triclinic CuMn2(PO4)3 in P-1, triclinic was studied in r2SCAN+U, where its energy above hull equals 50 meV/atom and its density equals 3.66 g/cm³.
rhombohedral CsKIn2I8 in R-3, rhombohedral was studied in r2SCAN+rVV10, where its energy above hull equals 13 meV/atom, its cohesive energy equals 2.57 eV/atom, its density equals 4.24 g/cm³ and its formation energy with spin-orbit coupling equals -1.004 eV/atom.
trigonal SrPtF6 in P-31c, trigonal was studied in r2SCAN meta-GGA, where its energy above hull equals 36 meV/atom, its cohesive energy equals 4.19 eV/atom, its density equals 5.25 g/cm³ and its formation energy with spin-orbit coupling equals -2.616 eV/atom.
triclinic HgIn2Ga2Cl6 in P-1, triclinic was studied in r2SCAN+rVV10, where its energy above hull equals 47 meV/atom, its cohesive energy equals 2.85 eV/atom, its density equals 4.13 g/cm³ and its formation energy with spin-orbit coupling equals -1.022 eV/atom.
Tl2CdNiF6 in Fm-3m was studied in r2SCAN+U, where its energy above hull equals 0.0 meV/atom, its density equals 7.56 g/cm³ and its formation energy with spin-orbit coupling equals -2.192 eV/atom.
Within r2SCAN meta-GGA, NaBe2InF8 in C2/m is found to have an energy above hull of 36 meV/atom, a cohesive energy of 4.67 eV/atom and a density of 3.31 g/cm³.
Within r2SCAN meta-GGA, Ba3CaBi2O9 in P-3m1 is found to have an energy above hull of 7 meV/atom, a cohesive energy of 4.79 eV/atom, a density of 7.09 g/cm³ and a formation energy with spin-orbit coupling of -2.174 eV/atom.
rhombohedral KLiSr2I6 in R3, rhombohedral was studied in r2SCAN+rVV10, where its energy above hull equals 51 meV/atom, its cohesive energy equals 3.25 eV/atom, its density equals 3.86 g/cm³ and its formation energy with spin-orbit coupling equals -1.722 eV/atom.
hexagonal Ba3Ti3O6(BO3)2 in P-62m, hexagonal was studied in r2SCAN meta-GGA, where its energy above hull equals 14 meV/atom, its cohesive energy equals 6.55 eV/atom and its density equals 4.99 g/cm³.
Within r2SCAN meta-GGA, Ce2O2Te in I4/mmm is found to have an energy above hull of 0.0 meV/atom, a cohesive energy of 6.39 eV/atom, a density of 6.77 g/cm³ and a formation energy with spin-orbit coupling of -3.209 eV/atom.
Within r2SCAN+rVV10, triclinic C20H12O5W in P-1, triclinic is found to have an energy above hull of 365 meV/atom, a cohesive energy of 5.51 eV/atom, a density of 2.05 g/cm³ and a formation energy with spin-orbit coupling of -0.115 eV/atom.
Within r2SCAN meta-GGA, orthorhombic Ra2PoF8 in Imm2, orthorhombic is found to have an energy above hull of 2 meV/atom, a cohesive energy of 4.45 eV/atom, a density of 7.61 g/cm³ and a formation energy with spin-orbit coupling of -3.268 eV/atom.
Within r2SCAN meta-GGA, rhombohedral Li2TlIO6 in R3, rhombohedral is found to have an energy above hull of 19 meV/atom, a cohesive energy of 3.42 eV/atom, a density of 6.61 g/cm³ and a formation energy with spin-orbit coupling of -1.049 eV/atom.
CsAmI3 in Cmcm was studied in r2SCAN+rVV10, where its energy above hull equals 6 meV/atom, its cohesive energy equals 3.26 eV/atom, its density equals 5.57 g/cm³ and its formation energy with spin-orbit coupling equals -1.651 eV/atom.
KAg2PuCl6 in R-3 was studied in r2SCAN+rVV10, where its energy above hull equals 71 meV/atom, its cohesive energy equals 3.57 eV/atom, its density equals 4.19 g/cm³ and its formation energy with spin-orbit coupling equals -1.671 eV/atom.
C12H12CoN10O2S2 in P21/c was studied in r2SCAN+rVV10, where its energy above hull equals 240 meV/atom, its cohesive energy equals 4.85 eV/atom and its density equals 1.77 g/cm³.
rhombohedral CsTlIBr in R3m, rhombohedral was studied in r2SCAN+rVV10, where its energy above hull equals 67 meV/atom, its cohesive energy equals 2.84 eV/atom, its density equals 5.08 g/cm³ and its formation energy with spin-orbit coupling equals -1.278 eV/atom.
Within r2SCAN meta-GGA, orthorhombic RuSbAs in Pmn21, orthorhombic is found to have an energy above hull of 23 meV/atom, a cohesive energy of 4.25 eV/atom, a density of 8.61 g/cm³ and a formation energy with spin-orbit coupling of -0.344 eV/atom. In the lab, RuSbAs (loellingite, Pnnm) shows a density of 8.45 g/cm³ (298 K).
Within r2SCAN meta-GGA, rhombohedral MgSbF6 in R-3, rhombohedral is found to have an energy above hull of 132 meV/atom, a cohesive energy of 4.05 eV/atom, a density of 3.89 g/cm³ and a formation energy with spin-orbit coupling of -2.853 eV/atom.
Within r2SCAN+rVV10, K2BaI4 in C2/m is found to have an energy above hull of 78 meV/atom, a cohesive energy of 3.20 eV/atom, a density of 3.51 g/cm³ and a formation energy with spin-orbit coupling of -1.772 eV/atom. As measured, K2BaI4 (I-43d) has a density of 4.12 g/cm³ (Eu2+-doped).
Within r2SCAN+U+rVV10, monoclinic Rb2FeI4 in P21, monoclinic is found to have an energy above hull of 0.0 meV/atom, a density of 4.06 g/cm³ and a formation energy with spin-orbit coupling of -1.158 eV/atom.
Within r2SCAN+rVV10, monoclinic PoI2Br6 in C2/c, monoclinic is found to have an energy above hull of 33 meV/atom, a cohesive energy of 1.87 eV/atom, a density of 4.55 g/cm³ and a formation energy with spin-orbit coupling of -0.242 eV/atom.
Within r2SCAN+rVV10, tetragonal CsTlIn2Br8 in I-4, tetragonal is found to have an energy above hull of 43 meV/atom, a cohesive energy of 2.86 eV/atom, a density of 4.48 g/cm³ and a formation energy with spin-orbit coupling of -1.150 eV/atom.
Within r2SCAN+U, monoclinic Sr2InUO6 in P21/c, monoclinic is found to have an energy above hull of 0.0 meV/atom and a density of 7.04 g/cm³.